First-principles data

Q: What does PBEsol give for La5P4Sb in C2/m?
A: The conventional cell volume is 559.6 Å³ and the number of formula units Z is 2.

Q: What does PBEsol give for Mg2Pt3Sc2 in R-3m?
A: The volume of the conventional unit cell (hexagonal axes) is 383.0 Å³ and the number of formula units Z is 3.

Task: estimate the r2SCAN result for Ir3Ni2O12Ta in Cmmm.
Answer: unit cell volume (Z = 2) 384.1 Å³

Q: What does r2SCAN+SOC give for Pb2Mg2S3Se in Pmm2?
A: The volume of the unit cell is 235.9 Å³, the number of formula units Z is 1 and the volume per atom is 29.49 Å³.

Q: What does rev-vdW-DF2 give for Pt2SSe5W in P3m1?
A: The unit cell volume (Z = 1) is 188.9 Å³.

Task: estimate the PBEsol result for AgO2Rb5Te in P4/mmm.
Answer: conventional cell volume (9 atoms) 299.4 Å³

Q: What does LDA give for B2CTi2 in R-3m?
A: The cell volume (hexagonal axes) is 131.8 Å³ and the number of formula units Z is 3.

Task: estimate the r2SCAN result for Co2Si3TiZr2 in Cmc21.
Answer: volume of the conventional unit cell (32 atoms) 472.9 Å³

Q: What does RPBE give for hcp gold in P63/mmc?
A: The unit cell volume is 37.18 Å³ and the number of atoms in the cell is 2.

Q: What does PBEsol give for CeRuSn in C2/m?
A: The volume of the unit cell is 264.9 Å³, the number of atoms in the cell is 12 and the volume per atom is 22.07 Å³.

Task: estimate the r2SCAN result for As4Hf3O2Zr in Amm2.
Answer: unit-cell volume (20 atoms) 552.3 Å³

Task: estimate the r2SCAN result for BaCuMnO5Y in P4/nmm.
Answer: conventional cell volume 224.8 Å³ and number of atoms in the cell 18

Task: estimate the SevenNet-0 (machine-learned potential) result for CuRhTa2 in I4/mmm.
Answer: conventional cell volume (8 atoms) 124.6 Å³

Task: estimate the GFN1-xTB (tight binding) result for CoGeNi3Si3 in Pm (remark: doubtful: it relaxed to a cell whose proportions differ from the given one's by over 8%).
Answer: volume of the unit cell (8 atoms) 105.8 Å³

Q: What does r2SCAN give for Ca3Ga2Mg in P4/mmm?
A: The unit-cell volume (Z = 1) is 158.6 Å³.

Q: What does r2SCAN give for BCo2GeLa in I4mm?
A: The cell volume V (Z = 2) is 152.7 Å³.